Computed values

DFT (r2SCAN) predicts that Ca5Sn3 (space group I4/mcm, no. 140) has a states at Fermi level with spin-orbit coupling of 0.27 per eV per atom. hybrid DFT (HSE06) predicts that AlBAs2 (space group P-4m2, no. 115) (-0.75% biaxial strain in the (001) plane) has a strain normal to the (001) plane of 0.480 %. DFT-PBEsol predicts that YSH (space group P63/mmc, no. 194) (on the lattice of CeSH) (remark: without LO-TO splitting) has a top optical phonon of 1032 cm⁻¹. PBEsol+SOC gives ordered PuSe0.25S0.75 (space group Pm-3m, no. 221) (+2.4% biaxial strain in the (001) plane, other dimensions held) a net moment of 2.5 μB per atom. DFT (r2SCAN) predicts that CoPd12Au3 (space group P4/mmm, no. 123) has a nearest neighbours (Co–Pd) of 2.70 Å, a nearest neighbours (Pd–Pd) of 2.70 Å and a nearest neighbours (Pd–Au) of 2.78 Å. r2SCAN+rVV10 gives Ag6Te2Se (space group C2/c, no. 15) a calculated band gap of 0.0 eV. r2SCAN with HSE06's shift gives amorphous ZrLaSiOx (Zr:La:Si = 70:16:14) (remark: a learned potential made the glass) a calculated Tauc gap of 5.268 eV and a refractive index at 633 nm of 2.083. DFT-PBEsol gives LiTiRhSi (space group F-43m, no. 216) a mean electron mass of 0.72 electron masses. Hartree-Fock gives In4Ga3Sb3As4 (space group R3m, no. 160) a volume of 30 Å³ per atom. DFT (r2SCAN) predicts that CuFeSe4 (space group P21/c, no. 14) has a resistivity times mean free path along worst axis of 32.1 ×10⁻¹⁶ Ω m². DFT (r2SCAN) predicts that La2Au4Al3Ge (space group P-4m2, no. 115) has an interband ε2 (0.5 eV) of 59, an interband ε2 (0.75 eV) of 31, an interband ε2 (1 eV) of 27, an interband ε2 (1.25 eV) of 21, an interband ε2 (1.5 eV) of 18 and an interband ε2 (2 eV) of 21. DFT (r2SCAN) predicts that Ag5Zn2 (space group C2/c) has an energy of formation of 0.0 eV per atom. r2SCAN+rVV10 gives TlSrLaCl6 (space group P-31c) a field gradient Vzz (La) of 4.17 ×10²¹ V/m², a field gradient's asymmetry (La) of 0.00, a quadrupole coupling size (La) of 20.8 MHz, a highest NQR line (La) of 4.45 MHz, a field gradient Vzz (Cl) of -2.87 ×10²¹ V/m² and a field gradient's asymmetry (Cl) of 0.45. DFT (r2SCAN) gives SrPd3AgAu (space group P-6m2) a states at the Fermi level per eV per atom of its element (Sr 4d) of 0.14, a states at the Fermi level per eV per atom of its element (Pd 4d) of 0.44, a states at the Fermi level per eV per atom of its element (Ag 4d) of 0.042 and a states at the Fermi level per eV per atom of its element (Au 5d) of 0.085. DFT (r2SCAN) gives BaAg4Zn2 (space group I4/mmm, no. 139) a field gradient Vzz (Ba) of -3.82 ×10²¹ V/m², a field gradient's asymmetry (Ba) of 0.00, a quadrupole coupling size (Ba) of 21.8 MHz, a highest NQR line (Ba) of 10.9 MHz, a field gradient Vzz (Ag) of 7.24 ×10²¹ V/m² and a field gradient's asymmetry (Ag) of 0.84. r2SCAN+rVV10 with HSE06 band edges gives Sn on Te's site in SnTe (space group Pnma) a unpaired electrons (charge 0) of 0.00, a unpaired electrons (charge -1) of 1 and a unpaired electrons (charge -2) of 0.00.